Simulation summary

[r2SCAN+rVV10] WSe4Cl (P-1): heat of formation = -0.4 eV per atom
[r2SCAN with HSE06 band edges] Cd3O2S (Cc), In on Cd's site, site 4a at 0 0.08 0 (remark: further charges may be stable; Its formation energy is below zero at every Fermi level, so either the crystal takes up this defect in bulk, or a competing phase that would limit it isn't listed): (+1/0) defect level above the top of the valence band = 1.13 eV, (+1/0) defect level below the bottom of the conduction band = 0.01 eV
[r2SCAN+U] Li₃FeO₄ (P2/c, monoclinic): C44 = 82.3 GPa, C55 = 75.7 GPa, C66 = 65.3 GPa, C15 = 21.1 GPa, C25 = -17.1 GPa, C35 = -7.8 GPa
[r2SCAN + spin-orbit coupling] Cu₂MoO₄ (Fddd, orthorhombic), p-type carriers: maximum power factor divided by relaxation time at 300 K = 5.2 ×10¹⁰ W/(m K² s), maximum power factor divided by relaxation time at 600 K = 12 ×10¹⁰ W/(m K² s), maximum power factor divided by relaxation time at 900 K = 17 ×10¹⁰ W/(m K² s)